According to anisotropic Eliashberg theory in r2SCAN, orthorhombic Ga2ZnMg (Pnma) has an anisotropic Eliashberg Tc (r2SCAN) of 0.8 K.